[r2SCAN] Zr₂NiZn₃ [#194]: unscreened Drude plasma energy = 3.58 eV, lowest unscreened intraband plasma energy over electric-field directions = 2.91 eV, position of the lowest plasmon resonance = 15.21 eV, plasmonic FOM (−Re ε/Im ε) at 633 nm = 0.30, opaque-surface solar absorptance α_sol = 40 %, T_lum (film thickness 10 nm) = 27 %
[r2SCAN] TaNi6Cu [P-6m2]: unscreened Drude plasma energy = 2.56 eV, position of the lowest plasmon resonance = 14.78 eV, plasmonic FOM (−Re ε/Im ε) at 633 nm = 0.18, opaque-surface solar absorptance α_sol = 37 %, T_lum (film thickness 10 nm) = 18 %, spectral extent of optical hyperbolicity = 0.00 eV
[r2SCAN] Zr2PdPt5 [Pbam]: unscreened Drude plasma energy = 2.38 eV, position of the lowest plasmon resonance = 12.84 eV, opaque-surface solar absorptance α_sol = 43 %, T_lum (film thickness 10 nm) = 11 %, spectral extent of optical hyperbolicity = 0.00 eV, average imaginary part of the interband relative permittivity (800–2500 nm) = 11
[r2SCAN] Ca₂Pd₂Cu₄P₅ [#139]: unscreened Drude plasma energy = 3.79 eV, lowest unscreened intraband plasma energy over electric-field directions = 3.64 eV, position of the lowest plasmon resonance = 17.24 eV, opaque-surface solar absorptance α_sol = 54 %, T_lum (film thickness 10 nm) = 36 %, spectral extent of optical hyperbolicity = 0.00 eV